Formula, Theory, Result
NaInSe2(10-14) (R-3m)/ThO2(110) (Fm-3m) heterojunction, r2SCAN+rVV10 with HSE06 band edges, valence band offset ΔE_v (positive if lower in ThO2) 1.99 eV; conduction band offset ΔE_c (positive if lower in ThO2) -2.26 eV
Fm-3m Rb2Se(111) on P63/mmc WSe2(0001), r2SCAN+rVV10 with HSE06 band edges, valence band offset ΔE_v (positive if lower in WSe2) 0.639 eV; conduction band offset ΔE_c (positive if lower in WSe2) 1.85 eV
CuCl(110) (F-43m)/SnO2(100) (P42/mnm) heterojunction, r2SCAN+rVV10 with HSE06 band edges, valence band offset ΔE_v (positive if lower in SnO2) 2.38 eV; conduction band offset ΔE_c (positive if lower in SnO2) 1.89 eV
Cs2PbCl6(110) (Fm-3m)/ZnS(110) (F-43m) heterojunction, r2SCAN+rVV10 with HSE06 band edges, valence band offset ΔE_v (positive if lower in ZnS) -1.92 eV; conduction band offset ΔE_c (positive if lower in ZnS) -2.91 eV